First-principles data

formula, symmetry, system, method, surface energy σ [J m-2]
AgTe3(211) surface, Im-3m, half a layer of Te termination above AgTe, r²SCAN+rVV10, 0.4
Co3Rh4Ge(213) surface, I4/mmm, -, r2SCAN, 2.0
La2AgBiS5(001) surface, Pnma, Ag termination above S, r2SCAN, 0.6
Ba3Sr9Bi4I6Br6, P4/mmm, (001) surface, r2SCAN, 0.2
Sr2SmNbO6(010) surface, P21/c, -, r2SCAN, 1.1
Ti3Ir2AlO(110) surface, Fd-3m, -, PBEsol, 2.4
BiScO4, Cmmm, "(010) surface, ending in O over BiScO2", r2SCAN, 0.7
CaTiO3(11-20) surface, R-3, -, r2SCAN, 1.0
TiNb3O6, R-3, (10-11) surface, r²SCAN+U, 0.9
Ca2Pt2Cd(011) surface, Immm, half a layer of Cd termination above Pt, r2SCAN, 1.0
FeAl3N4, P63mc, (10-10) surface, PBEsol, 1.8
TiFeSi(010) surface, Pnma, 7.7 Å film, PBEsol+SOC, 2.9